Calculated properties

* K3Cd2SbO6 (C2/m): a thermal average over PBEsol's bands (fitted to HSE06's) n-type conductivity effective mass from HSE06 bands 0.353 m_0
* Ba2Sn4Te5S (#164), carriers: both: a thermal average over PBEsol's bands (fitted to HSE06's, with spin-orbit coupling) n-type conductivity effective mass from HSE06 bands 0.199 m_0, HSE06 hole conductivity mass m*_cond 0.169 m_0